First-principles data

* CaSb3 [C2/m, no. 12], Sb-121 Moessbauer spectrometry: r2SCAN+rVV10 mean IS (vs. InSb) -1.40 mm/s
* Mg2Pd3Sb2 [R3m], 121Sb Mössbauer spectrum: r2SCAN meta-GGA mean IS (vs. InSb) 1.03 mm/s
* La4Sb2O [P2_1/m, no. 11], Sb-121 Moessbauer spectrometry: r2SCAN+rVV10 mean IS (vs. InSb) 1.31 mm/s
* Ba2Pd3InSb4 [P-4m2, no. 115], Sb-121 Moessbauer spectrometry: r2SCAN+rVV10 mean IS (vs. InSb) 0.05 mm/s
* Sr2Rh3PtSb4 [P-4m2], 121Sb Mössbauer spectrum: r2SCAN meta-GGA mean IS (vs. InSb) 1.46 mm/s